Computed values

crystal, space group, system, functional, remark, ZPL for capture of a valence-band hole (initial charge state -1) [eV], reorganization energy for hole capture by the q = -1 defect [eV], emission maximum assuming radiative hole capture by a center of charge -1 [eV], free-to-bound emission linewidth at room temperature (hole capture in charge state -1) [eV]
WS₂, "P6̄m2, no. 187", "S_W, site 2h at 1/3 2/3 0.32", r²SCAN+rVV10 with HSE06 band edges, further charges may be stable, 0.92, 0.04, 0.89, 0.10